Computed values

orthorhombic ordered In<sub>0.4</sub>Ga<sub>0.4</sub>Al<sub>0.2</sub>P (space group C222)
functional: r2SCAN
unit cell volume (40 atoms): 895.6 Å³

monoclinic Ag4 Al1 Au1 Cu3 (space group Cm)
functional: EAM (force field)
unit cell volume (18 atoms): 278.7 Å³

trigonal Cd2 Mg1 O3 (space group P-3m1)
functional: r2SCAN
cell volume V (Z = 1): 70.80 Å³
volume per atom: 11.80 Å³

tetragonal Al4 Co3 Pt1 (space group P4/mmm)
functional: mBEEF
volume of the conventional unit cell (8 atoms): 94.76 Å³

orthorhombic Li1 O6 V1 W1 (space group Ama2)
functional: PBE
unit-cell volume: 1331 Å³
number of formula units Z: 4

hauerite (MnS2) (space group Pa-3)
functional: PBE+D3
cell volume (Z = 4): 163.1 Å³

LaNpAu4Ge4 (space group Cmmm)
functional: PBEsol
cell volume (Z = 2): 391.3 Å³

orthorhombic C2 Fe1 V2 (space group Pnnm)
functional: PBE
volume of the conventional unit cell: 179.2 Å³
number of formula units Z: 4